DFT results

* In3O2Sc9 in P-3m1: DFT-r2SCAN plasma frequency 2.06 eV, rms Fermi velocity 2.36 ×10⁵ m/s, resistivity times mean free path 29.1 ×10⁻¹⁶ Ω m², lowest plasma frequency 1.79 eV, highest plasma frequency 2.18 eV, resistivity times mean free path along best axis 24.8 ×10⁻¹⁶ Ω m²
* Ga3Pd4Y2 in Cmce: DFT-r2SCAN plasma frequency 3.54 eV, rms Fermi velocity 4.15 ×10⁵ m/s, resistivity times mean free path 17.4 ×10⁻¹⁶ Ω m², lowest plasma frequency 3.51 eV, highest plasma frequency 3.56 eV, resistivity times mean free path along best axis 17.1 ×10⁻¹⁶ Ω m²
* Ba3Hf2O9Y in P-3m1: DFT-r2SCAN plasma frequency 1.33 eV, rms Fermi velocity 1.65 ×10⁵ m/s, resistivity times mean free path 49.4 ×10⁻¹⁶ Ω m², lowest plasma frequency 1.21 eV, highest plasma frequency 1.38 eV, resistivity times mean free path along best axis 45.8 ×10⁻¹⁶ Ω m²
* As2BaPd2Y in P-3m1: DFT-r2SCAN plasma frequency 3.59 eV, rms Fermi velocity 7.05 ×10⁵ m/s, resistivity times mean free path 27.4 ×10⁻¹⁶ Ω m², lowest plasma frequency 0.48 eV, highest plasma frequency 4.39 eV, resistivity times mean free path along best axis 18.3 ×10⁻¹⁶ Ω m²
* B2Ni5Sr in Immm: DFT-r2SCAN plasma frequency 3.73 eV, rms Fermi velocity 4.20 ×10⁵ m/s, resistivity times mean free path 16.3 ×10⁻¹⁶ Ω m², lowest plasma frequency 2.86 eV, highest plasma frequency 4.42 eV, resistivity times mean free path along best axis 12.3 ×10⁻¹⁶ Ω m²
* GaNSnY4 in Cmcm: DFT-r2SCAN plasma frequency 1.19 eV, rms Fermi velocity 3.74 ×10⁵ m/s, resistivity times mean free path 143 ×10⁻¹⁶ Ω m², lowest plasma frequency 1.00 eV, highest plasma frequency 1.49 eV, resistivity times mean free path along best axis 105 ×10⁻¹⁶ Ω m²
* ZrIr in Pm-3m: DFT-r2SCAN plasma frequency 7.49 eV, rms Fermi velocity 6.70 ×10⁵ m/s, resistivity times mean free path 6.02 ×10⁻¹⁶ Ω m²
* Sr2ZnIn8 in P4/mmm: DFT-r2SCAN plasma frequency 5.30 eV, rms Fermi velocity 8.38 ×10⁵ m/s, resistivity times mean free path 15.7 ×10⁻¹⁶ Ω m², lowest plasma frequency 4.74 eV, highest plasma frequency 5.56 eV, resistivity times mean free path along best axis 15.1 ×10⁻¹⁶ Ω m²
* Ni3CoS4 in P-43m: DFT-r2SCAN plasma frequency 2.90 eV, rms Fermi velocity 2.89 ×10⁵ m/s, resistivity times mean free path 18.3 ×10⁻¹⁶ Ω m², spin polarisation of current 44 %
* AsC2Ti4Zn in P-6m2: DFT-r2SCAN plasma frequency 3.57 eV, rms Fermi velocity 3.01 ×10⁵ m/s, resistivity times mean free path 13.0 ×10⁻¹⁶ Ω m², lowest plasma frequency 2.07 eV, highest plasma frequency 4.12 eV, resistivity times mean free path along best axis 10.2 ×10⁻¹⁶ Ω m²
* Ge3La in R-3m: DFT-r2SCAN plasma frequency 5.12 eV, rms Fermi velocity 7.14 ×10⁵ m/s, resistivity times mean free path 14.8 ×10⁻¹⁶ Ω m², lowest plasma frequency 4.08 eV, highest plasma frequency 6.74 eV, resistivity times mean free path along best axis 9.66 ×10⁻¹⁶ Ω m²
* Al3Fe4W in P4/mmm: DFT-r2SCAN plasma frequency 3.01 eV, rms Fermi velocity 2.95 ×10⁵ m/s, resistivity times mean free path 17.1 ×10⁻¹⁶ Ω m², lowest plasma frequency 2.16 eV, highest plasma frequency 3.36 eV, resistivity times mean free path along best axis 14.4 ×10⁻¹⁶ Ω m²